Calculated properties

Ca₄AsSe₂Cl (I4/mmm)
functional: DFT (LDA)
conventional cell volume: 391.6 Å³
number of formula units Z: 2

FePt4Pd4 (I4/mmm)
functional: MACE-MPA-0 (machine-learned potential)
volume of the unit cell (18 atoms): 273.2 Å³

CdHg3SSe2Te (Cm)
functional: Stillinger-Weber (force field)
unit cell volume (16 atoms): 456.9 Å³

alpha-GaF₃
functional: DFT (LDA)
unit cell volume (hexagonal axes): 253.8 Å³
number of formula units Z: 6
volume per atom: 10.57 Å³

Ca₂PrAs₂Br (P-3m1)
functional: r2SCAN+rVV10
unit cell volume (Z = 1): 167.4 Å³
volume per atom: 27.90 Å³

Sr2MnSeO6 (I4/m)
functional: DFT-PBEsol
remark: not the ground state
cell volume (20 atoms): 233.1 Å³

Tl6TeO6 (R-3)
functional: DFT (r2SCAN)
cell volume (hexagonal axes): 759.7 Å³
number of atoms in the cell: 39

CoFe (Pm-3m)
functional: WC
volume of the conventional unit cell: 22.24 Å³
number of atoms in the cell: 2
volume per atom: 11.12 Å³